DFT results

[rev-vdW-DF2] monoclinic In2BaTeSe3 (C2, #5) (remark: doubtful): hole mass (harmonic mean over directions) = 0.904 m_e
[DFT (PBEsol)] Al4NP2As (Pmm2) (remark: doubtful): hole mass (harmonic mean over directions) = 0.366 m_e